- NbIr4Al in F-43m: PBEsol+DMFT electronic heat capacity coefficient γ 9.528 mJ/(mol K²)
- Ni7GaAs2 in I4/mmm: PBEsol+DMFT electronic heat capacity coefficient γ 12.58 mJ/(mol K²)
- ordered Nb0.4Ta0.6 in C2/m: PBEsol+DMFT electronic heat capacity coefficient γ 3.522 mJ/(mol K²)
- Ti4TaFe5 in P4/mmm: PBEsol+DMFT electronic heat capacity coefficient γ 23.56 mJ/(mol K²)
- W4Fe in I4/m, on the lattice of Cr4Fe: PBEsol+DMFT electronic heat capacity coefficient γ 18.660 mJ/(mol K²)
- Nb2RuNi in P4/mmm: PBEsol+DMFT electronic heat capacity coefficient γ 10.372 mJ/(mol K²)
- TiIrO4(110) in I41md, 4.6 Å film: PBEsol+DMFT electronic heat capacity coefficient γ 25.992 mJ/(mol K²)
- LaFeCuAl5 in C2: PBEsol+DMFT electronic heat capacity coefficient γ 12.352 mJ/(mol K²)
- BaRh3Sn2 in P6/mmm: PBEsol+DMFT electronic heat capacity coefficient γ 5.748 mJ/(mol K²)
- Ir8Cu in I4/mmm: PBEsol+DMFT electronic heat capacity coefficient γ 21.663 mJ/(mol K²)
- ZrVS3Se in Pm, -1.5% uniaxial strain along [010]: PBEsol+DMFT electronic heat capacity coefficient γ 22.224 mJ/(mol K²)
- YFeRuAsP in C2: PBEsol+DMFT electronic heat capacity coefficient γ 7.860 mJ/(mol K²)